r2SCAN predicts that Mg₈Hg₃MoS₁₂ (space group P1, No. 1) has a total magnetic moment per formula unit of 0.00 μB.
r2SCAN+rVV10 gives Cd₃MnTe₄ (space group Pmm2, No. 25) a net magnetic moment of 0.00 μB/formula unit.
r2SCAN gives FeNi₄Zn₂B₂As (space group P4/mbm, No. 127) a net moment of 0.00 μB/formula unit.
r2SCAN predicts that Pd₂AgAuH₂ (space group Cmmm, No. 65) has a net moment per formula unit of 0.00 μB.